| Formula | Symmetry | Method | Remark | Result |
|---|---|---|---|---|
| ordered In0.5Al0.5P | #115 | DFT-PBEsol | - | volume of the conventional unit cell 91.00 Å³; number of atoms in the cell 4 |
| HfSnS2Te2 | #10 | rev-vdW-DF2 | - | unit-cell volume 163.2 Å³; number of atoms in the cell 6 |
| In2NbS2 | #160 | optB88-vdW | - | unit cell volume (hexagonal axes, Z = 3) 340.8 Å³ |
| Ca2CuAu4Si3 | P-4m2 | DFT-r2SCAN | - | unit cell volume 188.7 Å³; number of atoms in the cell 10 |
| CaCu2O3 | #15 | DFT-r2SCAN | - | cell volume (Z = 4) 276.0 Å³ |
| tolbachite (CuCl2) | - | r²SCAN+rVV10 | - | unit cell volume (6 atoms) 126.2 Å³ |
| Ra4Hg | #87 | DFT-r2SCAN | - | volume of the conventional unit cell (Z = 2) 581.1 Å³ |
| LiBeN | #194 | HSE06+D3 | - | unit cell volume (6 atoms) 42.66 Å³ |
| CdPbS2 | #115 | DFT-PBEsol | - | cell volume V (Z = 1) 117.9 Å³ |
| SnSeTe | #24 | DFT-HSE06 | doubtful: two programs disagree under PBEsol | conventional cell volume (Z = 4) 445.4 Å³ |
| Hf2TiN4 | C2/m | DFT-r2SCAN | - | unit cell volume (28 atoms) 311.9 Å³ |
| SrMnSO6 | P312 | DFT-PBEsol | - | unit cell volume 104.6 Å³; number of formula units Z 1 |